Simulation summary

At the r2SCAN level, Li4CoH6 (P4/mnc) shows a mean Bader atomic volume of lithium of 3.6 Å3, a mean Bader atomic volume of cobalt of 11.8 Å3 and a mean Bader atomic volume of hydrogen of 10.8 Å3. At the r2SCAN level, Y2Ni3Cu4 (Fmmm) shows a mean Bader atomic volume of yttrium of 14.2 Å3, a mean Bader atomic volume of nickel of 13.6 Å3 and a mean Bader atomic volume of copper of 15.2 Å3. At the r2SCAN level, Pd4Sb (Cmmm) shows a mean Bader atomic volume of palladium of 17.4 Å3 and a mean Bader atomic volume of antimony of 17.7 Å3. According to r2SCAN, Sr3Zn3Bi (P63/m) has a mean Bader atomic volume of strontium of 24.0 Å3, a mean Bader atomic volume of zinc of 26.1 Å3 and a mean Bader atomic volume of bismuth of 66.0 Å3. According to r2SCAN, Hf2ZrNi2Pd2Sb4 (Pm) has a mean Bader atomic volume of hafnium of 15.0 Å3, a mean Bader atomic volume of zirconium of 15.0 Å3, a mean Bader atomic volume of nickel of 14.0 Å3, a mean Bader atomic volume of palladium of 20.4 Å3 and a mean Bader atomic volume of antimony of 26.1 Å3. At the r2SCAN level, La2AlGe2 (C2/c) shows a mean Bader atomic volume of lanthanum of 24.1 Å3, a mean Bader atomic volume of aluminum of 18.4 Å3 and a mean Bader atomic volume of germanium of 28.1 Å3. At the r2SCAN level, Ti5Pd4Zn (Pmmm) shows a mean Bader atomic volume of titanium of 11.1 Å3, a mean Bader atomic volume of palladium of 20.4 Å3 and a mean Bader atomic volume of zinc of 17.3 Å3. At the r2SCAN level, CrMnFe (I4mm) shows a mean Bader atomic volume of chromium of 11.9 Å3, a mean Bader atomic volume of manganese of 12.6 Å3 and a mean Bader atomic volume of iron of 13.4 Å3. At the r2SCAN level, Fe2Co8Ni (C2/m) shows a mean Bader atomic volume of iron of 11.0 Å3, a mean Bader atomic volume of cobalt of 11.0 Å3 and a mean Bader atomic volume of nickel of 10.9 Å3. At the r2SCAN+rVV10 level, Na6SrI8 (Fm-3m) shows a mean Bader atomic volume of sodium of 10.3 Å3, a mean Bader atomic volume of strontium of 19.9 Å3 and a mean Bader atomic volume of iodine of 55.7 Å3. According to r2SCAN, Nb2PtGa (P4/mmm) has a mean Bader atomic volume of niobium of 14.5 Å3, a mean Bader atomic volume of platinum of 21.6 Å3 and a mean Bader atomic volume of gallium of 14.5 Å3. At the r2SCAN+rVV10 level, C12H16N2O2S (P-1) shows a mean Bader atomic volume of carbon of 10.0 Å3, a mean Bader atomic volume of hydrogen of 6.2 Å3, a mean Bader atomic volume of oxygen of 17.8 Å3, a mean Bader atomic volume of nitrogen of 14.2 Å3 and a mean Bader atomic volume of sulfur of 5.8 Å3. At the r2SCAN level, Sc2ZnSn2 (P4/mbm) shows a mean Bader atomic volume of scandium of 13.3 Å3, a mean Bader atomic volume of zinc of 21.8 Å3 and a mean Bader atomic volume of tin of 30.7 Å3. At the r2SCAN level, Ni6Cu5As (Immm) shows a mean Bader atomic volume of nickel of 10.9 Å3, a mean Bader atomic volume of copper of 10.9 Å3 and a mean Bader atomic volume of arsenic of 13.5 Å3. According to r2SCAN, Y2Au5Ga3 (Cmc2_1) has a mean Bader atomic volume of yttrium of 15.2 Å3, a mean Bader atomic volume of gold of 23.6 Å3 and a mean Bader atomic volume of gallium of 14.8 Å3. According to r2SCAN, Ni5Zn (Pmmn) has a mean Bader atomic volume of nickel of 10.9 Å3 and a mean Bader atomic volume of zinc of 10.4 Å3.